DFT results

Q: What does r²SCAN with HSE06's shift give for glassy As43S27Ga21Se9 (remark: a learned potential made the glass)?
A: The index of refraction at 1550 nm is 2.891.

Q: What does DFT (PBEsol) give for PdNiAu6 (space group I4/mmm)?
A: The density of states within about 0.2 eV of the Fermi energy is 0.500 states/eV per atom.

Q: What does r²SCAN+rVV10 give for Pt(111)/Zr-terminated orthorhombic perovskite-type CaZrO3(010)?
A: The interface distance d_int is 2.12 Å.

Task: estimate the HSE06+SOC result for valence-band holes in MgAl2Se4 (space group I-4).
Answer: max. power factor/τ (T = 300 K) 17 ×10¹⁰ W/(m K² s), max. power factor/τ (T = 600 K) 34 ×10¹⁰ W/(m K² s) and max. power factor/τ (T = 900 K) 41 ×10¹⁰ W/(m K² s)

Task: estimate the r2SCAN meta-GGA result for MnFePt2Ni4 (space group C2/m).
Answer: lattice parameter a 5.414 Å, unit-cell edge length b 5.414 Å and unit-cell edge length c 7.335 Å

Q: What does r2SCAN meta-GGA give for Cu2HfSe3 (space group C2/m)?
A: The minimum anti-site pair energy is 1.59 eV.

Q: What does r2SCAN meta-GGA give for ScZr2NbC4 (space group P2/m)?
A: The shear modulus is 173 GPa, the Young's modulus (Y) is 416 GPa, the Poisson's ratio is 0.20, the calculated density is 6.17 g/cm^3, the K is 233 GPa and the universal anisotropy index A^U is 0.02.

Task: estimate the SCAN+rVV10 result for Mg2PtPd (space group I4/mmm).
Answer: atomic volume 15 A^3/atom

Task: estimate the r2SCAN meta-GGA result for GaCr5S8 (space group Cm).
Answer: electron band mass 3.20 mₑ

Task: estimate the r²SCAN+rVV10 result for K5AmTaP4 (space group Cc).
Answer: magnetization 0.25 T

Q: What does r2SCAN meta-GGA give for Pd8AlBi2 (space group C2/m)?
A: The volume-normalized absorption cross section of a small nanosphere in water (400–700 nm) is 19 μm²/μm³ and the volume-normalized absorption cross section of a small nanosphere in water (700–1350 nm) is 4.3 μm²/μm³.

Task: estimate the r2SCAN meta-GGA result for the (100) facet of Ti3SbN (space group Pm-3m) (slab: large).
Answer: H adsorption energy (r2SCAN) -1.003 eV

Task: estimate the r2SCAN meta-GGA result for Cu4AgBi (space group F-43m).
Answer: interband imaginary permittivity ε″ at 3 eV 14 and interband imaginary permittivity ε″ at 5 eV 5.7

Q: What does r²SCAN+rVV10 give for CsLaHgTe3 (space group Cmcm)?
A: The average QTAIM charge of Cs is 0.78 e, the average QTAIM charge of La is 1.75 e, the average QTAIM charge of Hg is 0.02 e and the average QTAIM charge of Te is -0.85 e.

Task: estimate the r²SCAN+rVV10 with HSE06 band edges result for N on the Te site (N_Te) in Cu2HgSnTe2Se2 (space group C2) (defect formation energy minimized over growth conditions).
Answer: defect formation energy with E_F halfway between the VBM and CBM 3.19 eV

Q: What does r2SCAN meta-GGA give for NdCo2B2 (space group P21/c)?
A: The ω_p is 2.11 eV, the rms band velocity at the Fermi level is 2.22 ×10⁵ m/s, the interconnect figure of merit ρλ is 26.4 ×10⁻¹⁶ Ω m², the lowest free-carrier plasma energy is 1.39 eV, the ħω_p (max) is 2.54 eV and the ρλ along the most favorable axis is 20.4 ×10⁻¹⁶ Ω m².